First-principles data

[r2SCAN with HSE06 band edges] O9Ta2Te2 (#14), N_{O}, Wyck. 4e, frac. coords [0.28, 0.07, 0.91]: E(3+/2+) - E_VBM = 1.75 eV, E_CBM - E(3+/2+) = 2.92 eV
[DFT-r2SCAN] CaNi2Sn2 (#139): product of resistivity and electron mean free path along the least favourable axis = 12.7 ×10⁻¹⁶ Ω m²